Simulation summary

Formula, Symmetry, Case, Theory, Sommerfeld coefficient γ [mJ/(mol K²)], experimental value
Ga₃Ir₂RuSc₃, P6̄2m, -, PBEsol+DMFT, 21.645, -
Pd₃NiCo₄, R3̄m, -, PBEsol+DMFT, 334.40, -
CoFeSrSi₂, I4̄m2, -, PBEsol+DMFT, 9.130, -
Cr3C2, Cmcm, -, PBEsol+DMFT, 9.870, -
PtRh, P4/nmm, -, PBEsol+DMFT, 9.152, -
Pd₂Co₃Ni₂, C2/m, -, PBEsol+DMFT, 227.92, -
LiNiMg₂, Fm3̄m, -, PBEsol+DMFT, 4.912, -
LaRhSiN, P4/nmm, "(100) surface, 4.0 Å film", PBEsol+DMFT, 4.680, -
(100) SnRu₂Mg₂ surface, P4/mbm, 6.6 Å slab, PBEsol+DMFT, 28.595, -
IrCr₅, P4/mmm, +1.5% biaxial strain parallel to (001), PBEsol+DMFT, 20.568, -
W₃Nb₂Ta, P4/mmm, -, PBEsol+DMFT, 9.420, -
Ta2WVTe8, P3m1, -, PBEsol+DMFT, 37.76, -
Al₂CoPt₂MnTi₂, P4̄m2, -, PBEsol+DMFT, 21.432, -
CoV, Pm3̄m, -, PBEsol+DMFT, 28.98, -
AlCo₃Sc₂, R3̄m, -, PBEsol+DMFT, 18.240, -
Co3Ga2Al2, R-3m, -, PBEsol+DMFT, 19.971, -
VMoS₄, R3m, -, PBEsol+DMFT, 11.118, -
Mn₃Nb₂Si, P6₃/mmc, -, PBEsol+DMFT, 65.28, -
PtPdAgGa, P4mm, -, PBEsol+DMFT, 2.512, -
chromium aluminium carbide (Cr2AlC), R3m, -, PBEsol+DMFT, 9.088, "Cr2AlC (Cr2AlC type, P63/mmc): Sommerfeld coefficient 17.148 mJ/(mol K²) (specific heat)"
MnSi4, I4/mmm, -, PBEsol+DMFT, 15.050, -
beta1-trinickel silicide (Ni3Si), -, -, PBEsol+DMFT, 7.232, -
NiWP2, P63/mmc, "(10-10) surface, 8.6 Å film", PBEsol+DMFT, 6.208, -
Ti₂Sr₂AsSbOF₂, I4mm, -, PBEsol+DMFT, 13.239, -